Computed values

Formula  Symmetry  Method  Cell volume [Å³]  Number of formula units Z  Volume per atom [Å³]
HfTi2Ir2PdZnIn2  Amm2  PBEsol  299.8  2  16.66